Q: What does PET-OMat-S (machine-learned potential) give for ordered Zr0.25Ti0.75Si (#25)?
A: The unit cell volume is 125.9 Å³, the number of atoms in the cell is 8 and the volume per atom is 15.74 Å³.

Task: estimate the r²SCAN result for NaLuSiO4 (Pnma).
Answer: volume of the unit cell 355.0 Å³ and number of atoms in the cell 28